{"formula": "orthorhombic Ba2Sc2O5", "sg": "Pbam", "xc": "r2SCAN", "mh* (∥ c) [m0]": 2.7, "effective hole mass parallel to a [m0]": 6.0, "hole effective mass along the b axis [m0]": 26}
{"formula": "monoclinic NaGaS3", "sg": "P2_1", "xc": "r2SCAN", "effective hole mass along a direction 6° from the a axis [m0]": 0.47, "hole effective mass along the b axis [m0]": 2.3, "effective hole mass along a direction tilted 6° from the normal to the a–b plane [m0]": 3.6}
{"formula": "triclinic C15H9NO6", "sg": "P-1", "xc": "r²SCAN+rVV10", "hole eff. mass (18° from [1−10]) [m0]": 3.2, "hole eff. mass (19° from [110]) [m0]": 4.0, "effective hole mass along a direction tilted 11° from the normal to the a–b plane [m0]": 31}
{"formula": "orthorhombic PbGaO(BO3)", "sg": "Pnma", "xc": "r2SCAN", "mh* (∥ c) [m0]": 1.1, "hole effective mass along the b axis [m0]": 4.0, "effective hole mass parallel to a [m0]": 4.4}
{"formula": "orthorhombic MnHfSe3", "sg": "Ama2", "xc": "r²SCAN+rVV10", "hole effective mass along the b axis [m0]": 1.0, "effective hole mass parallel to a [m0]": 1.0, "mh* (∥ c) [m0]": 3.7}
{"formula": "monoclinic Cs3Ta2AsS11", "sg": "P2_1/c", "xc": "r²SCAN+rVV10", "hole effective mass mh* at 12° from the (100) normal [m0]": 4.2, "hole effective mass along the b axis [m0]": 7.0, "effective mass of holes at 12° to the c-axis [m0]": 18}
{"formula": "monoclinic BiNb3O9", "sg": "P2_1/m", "xc": "r2SCAN", "hole effective mass along the b axis [m0]": 1.6, "effective hole mass along a direction 32° from the a axis [m0]": 2.2, "effective hole mass along a direction tilted 32° from the normal to the a–b plane [m0]": 3.4}
{"formula": "beta-germanium diselenide", "sg": "P2_1/c", "xc": "r²SCAN+rVV10", "effective hole mass parallel to a [m0]": 0.70, "hole effective mass along the b axis [m0]": 4.9, "mh* (∥ c) [m0]": 7.6}
{"formula": "trigonal CaAlSnH", "sg": "P3m1", "xc": "r2SCAN", "effective mass of holes in the a–b plane [m0]": 0.17, "mh* (∥ c) [m0]": 0.87}
{"formula": "LaTcO4Br", "sg": "C2/m", "xc": "r2SCAN", "effective hole mass parallel to a [m0]": 41}
{"formula": "K2SrZrSe4", "sg": "P2/m", "xc": "r²SCAN+rVV10", "hole effective mass along the b axis [m0]": 0.28, "effective hole mass along a direction 2° from the a axis [m0]": 0.89, "effective hole mass along a direction tilted 2° from the normal to the a–b plane [m0]": 2.5}
{"formula": "orthorhombic CsYCoS3", "sg": "Cmcm", "xc": "r²SCAN+rVV10", "mh* (∥ c) [m0]": 0.76, "effective hole mass parallel to a [m0]": 1.6}